Nb₃S₂ (No. 139) was studied in r²SCAN+rVV10, where its cell volume (Z = 2) equals 172.3 Å³ and its volume per atom equals 17.23 Å³.